Calculated properties

According to r2SCAN+rVV10, TlTcCl<sub>4</sub> (space group P-1) has an effective mass of holes at 20° to the ab-plane normal of 1.8 mₑ, a m<sub>h</sub>* (11° from b) of 4.7 mₑ and an effective mass of holes at an angle of 23° to [10−1] of 6.2 mₑ.

At the r2SCAN level, YCo<sub>6</sub>Si<sub>6</sub> (space group P6/mmm) shows a plasma energy ħω_p of 3.61 eV, a root mean square (RMS) electron velocity on the Fermi surface of 4.61 ×10⁵ m/s, an interconnect figure of merit ρλ of 18.6 ×10⁻¹⁶ Ω m², a lowest plasma frequency ω<sub>p</sub> of 1.96 eV, a largest intraband plasma frequency of 5.60 eV and a ρ<sub>0λ</sub> along the best axis of 8.00 ×10⁻¹⁶ Ω m².

According to r2SCAN+U, Ni2PdNpO8 (space group Cmmm) has a volume magnetization μ<sub>0M</sub> of 0.44 T and a spin polarization P at the Fermi energy of 98 %.

According to r2SCAN, a-SiO<sub>2</sub>/largely crystalline HfO<sub>2</sub> with a dipole layer of mixed oxide, 50% Ge plus 50% Zr (remark: a learned potential made the glass) has a Vth change of -0.046 V, an increase in total thickness (Δd) of 2.704 angstrom and a (E − E<sub>crystalline</sub> oxide) per cation of 0.390 eV.